First-principles data

Carbon incorporated on the antimony sublattice in sodium gold antimonide (Na2AuSb) (#63) (in the growth that favours it most) was studied in r2SCAN+rVV10 with HSE06 band edges (remark: further charges may be stable), where its formation energy with the Fermi level at midgap equals 3.69 eV.

palladium titanium selenide (PdTi2Se6) (#12) was studied in DFT-HSE06, where its computed bandgap equals 0.0 eV.

MAX-phase V2GaC was studied in DFT-r2SCAN, where its color coordinate L* equals 76, its a* value equals -2, its yellowness (b*) equals -1 and its metric chroma C*ab equals 2.

Within DFT-r2SCAN, recoil-free γ-ray resonance absorption by tin-119 in thallium zinc tin fluoride (Tl2ZnSnF6) (#148) is found to have a tin isomer shift referenced to SnO2 or CaSnO3 of 4.45 mm/s, a tin quadrupole splitting Δ of -0.19 mm/s, a main component Vzz of the EFG tensor at Sn of 2.25 ×10²¹ V/m² and a Sn quadrupolar asymmetry parameter ηQ of 0.00.

intermetallic Ba8RhPd3 (#21) was studied in DFT-r2SCAN, where its main component Vzz of the EFG tensor at Rh equals 0.84 ×10²¹ V/m² and its Rh quadrupolar asymmetry parameter ηQ equals 0.11.

Within SevenNet-0 (machine-learned potential), intermetallic MnNi2Al4 (#166) is found to have a formation energy of -0.5 eV per atom.

intermetallic ScTi2Al5 (#139) was studied in DFT-r2SCAN, where its magnitude of the Ti quadrupole coupling constant equals 12.7 MHz and its highest-frequency Ti NQR line equals 2.71 MHz.

a CuAlSe2(110)/BP(110) heterostructure was studied in r2SCAN+rVV10 with HSE06 band edges, where its valence band offset Ev(CuAlSe2) − Ev(BP) equals -0.51 eV and its conduction band offset Ec(CuAlSe2) − Ec(BP) equals -0.15 eV.